DFT results

Task: estimate the RPBE result for the (111) surface of GdCo2Ni2B in Cmm2 (remark: on the Gd side of (111), next to B, Co, Gd and Ni).
Answer: E<sub>ads</sub>(dissociated N<sub>2</sub>, adjacent fragments, RPBE) -0.96 eV